DFT results

DFT-PBEsol gives monoclinic LaIn2BiTeS3 [Pm, monoclinic] a polycrystalline longitudinal elastic wave velocity vl of 2.884 km/s, a polycrystalline transverse sound velocity of 1.558 km/s and a ΘD (elastic) of 169.6 K.
DFT (r2SCAN) gives orthorhombic Sr2TbCu2GaO7 [Ima2, orthorhombic] a B/G ratio of 1.98, a speed of longitudinal sound waves of 5.80 km/s, a transverse acoustic velocity of 3.19 km/s, an average speed of sound of 3.55 km/s, a Debye temperature of 450 K and a κL,min of 1.2 W/m-K.